1. Cs3Er(AsO4)2 in P-3m1: r2SCAN meta-GGA volume of the conventional unit cell (14 atoms) 263.5 Å³
2. RhNiSi3Ge in P2/m: DFT (PBEsol) unit cell volume (Z = 2) 174.5 Å³, volume per atom 14.54 Å³